## CaZn11Al [C2/m]
r2SCAN meta-GGA results
N_3d(EF) of Ca in states/(eV·Ca atom): 0.43
N_3d(EF) of Zn in states/(eV·Zn atom): 0.006
N_3p(EF) of Al in states/(eV·Al atom): 0.24

## Ir1 La1 Pd1 Sn2 [P4/nmm, #129]
r2SCAN meta-GGA results
N_5d(EF) of La in states/(eV·La atom): 0.77
N_4f(EF) of La in states/(eV·La atom): 0.088
N_5d(EF) of Ir in states/(eV·Ir atom): 0.49
N_4d(EF) of Pd in states/(eV·Pd atom): 0.28
N_5s(EF) of Sn in states/(eV·Sn atom): 0.045
N_5p(EF) of Sn in states/(eV·Sn atom): 0.45

## Ni9Ga2Te [P4/mmm]
r2SCAN meta-GGA results
N_3d(EF) of Ni in states/(eV·Ni atom): 0.76
N_4s(EF) of Ga in states/(eV·Ga atom): 0.018
N_4p(EF) of Ga in states/(eV·Ga atom): 0.10
N_5s(EF) of Te in states/(eV·Te atom): 0.024
N_5p(EF) of Te in states/(eV·Te atom): 0.33

## Al4 C5 Ti2 [R-3m, #166]
r2SCAN meta-GGA results
N_3d(EF) of Ti in states/(eV·Ti atom): 0.31
N_3p(EF) of Al in states/(eV·Al atom): 0.016
N_2p(EF) of C in states/(eV·C atom): 0.24

## Fe4 Ir5 V4 [I4/m, #87]
r2SCAN meta-GGA results
N_3d(EF) of V in states/(eV·V atom): 0.95
N_3d(EF) of Fe in states/(eV·Fe atom): 0.79
N_5d(EF) of Ir in states/(eV·Ir atom): 0.46

## Co3 Cu1 Ti4 [Pmmm, #47]
r2SCAN meta-GGA results
N_3d(EF) of Ti in states/(eV·Ti atom): 0.73
N_3d(EF) of Co in states/(eV·Co atom): 0.20
N_3d(EF) of Cu in states/(eV·Cu atom): 0.13

## Sn2 Sr1 Y2 [P4/mbm, #127]
r2SCAN meta-GGA results
N_4d(EF) of Y in states/(eV·Y atom): 0.73
N_4d(EF) of Sr in states/(eV·Sr atom): 0.47
N_5s(EF) of Sn in states/(eV·Sn atom): 0.023
N_5p(EF) of Sn in states/(eV·Sn atom): 0.33

## Au1 Ba2 Ge3 Pd4 [P-4m2, #115]
r2SCAN meta-GGA results
N_5d(EF) of Ba in states/(eV·Ba atom): 0.47
N_4d(EF) of Pd in states/(eV·Pd atom): 0.27
N_5d(EF) of Au in states/(eV·Au atom): 0.10
N_4s(EF) of Ge in states/(eV·Ge atom): 0.041
N_4p(EF) of Ge in states/(eV·Ge atom): 0.72

## B2 Cu1 Ir2 [I4/mmm, #139]
r2SCAN meta-GGA results
N_5d(EF) of Ir in states/(eV·Ir atom): 0.39
N_3d(EF) of Cu in states/(eV·Cu atom): 0.26
N_2p(EF) of B in states/(eV·B atom): 0.13

## Se1 Te1 [Fm-3m, #225]
r2SCAN+rVV10 results
N_5s(EF) of Te in states/(eV·Te atom): 0.025
N_5p(EF) of Te in states/(eV·Te atom): 0.56
N_4p(EF) of Se in states/(eV·Se atom): 0.39

## Ga1 Ti2 Zn1 [Fm-3m, #225]
r2SCAN meta-GGA results
N_3d(EF) of Ti in states/(eV·Ti atom): 1.06
N_3d(EF) of Zn in states/(eV·Zn atom): 0.011
N_4s(EF) of Ga in states/(eV·Ga atom): 0.007
N_4p(EF) of Ga in states/(eV·Ga atom): 0.077

## Ag4 Al4 Ca3 [I-43m, #217]
r2SCAN meta-GGA results
N_3d(EF) of Ca in states/(eV·Ca atom): 0.89
N_4d(EF) of Ag in states/(eV·Ag atom): 0.064
N_3p(EF) of Al in states/(eV·Al atom): 0.61

## Ca2 Fe1 O6 Rh1 [P-1, #2]
r2SCAN+U results
N_3d(EF) of Ca in states/(eV·Ca atom): 0.038
N_3d(EF) of Fe in states/(eV·Fe atom): 0.077
N_4d(EF) of Rh in states/(eV·Rh atom): 1.52
N_2p(EF) of O in states/(eV·O atom): 0.23

## Nb3 S4 [P6_3/m, #176]
r2SCAN meta-GGA results
N_4d(EF) of Nb in states/(eV·Nb atom): 0.85
N_3p(EF) of S in states/(eV·S atom): 0.17

## B1 Co2 Nb1 [P2_1/c, #14]
r2SCAN meta-GGA results
N_4d(EF) of Nb in states/(eV·Nb atom): 0.39
N_3d(EF) of Co in states/(eV·Co atom): 0.59
N_2p(EF) of B in states/(eV·B atom): 0.14

## Ni1 Sr2 Zn1 [R3m, #160]
r2SCAN+rVV10 results
N_4d(EF) of Sr in states/(eV·Sr atom): 0.61
N_3d(EF) of Ni in states/(eV·Ni atom): 0.41
N_3d(EF) of Zn in states/(eV·Zn atom): 0.009